Calculations on K2Li4SbAs (space group #25) with PBEsol+D3(BJ) yield a unit cell volume of 181.9 Å³ and a number of formula units Z of 1.